Calculated properties

chalcopyrite BeCN2 (space group I-42d) by HISS → calculated band gap by HISS 6.01 eV, calculated excess of the least direct gap over the band gap by HISS 0.00 eV
ZnNa₂GeO₄ (space group Pc) by HISS → calculated band gap by HISS 5.54 eV, calculated excess of the least direct gap over the band gap by HISS 0.02 eV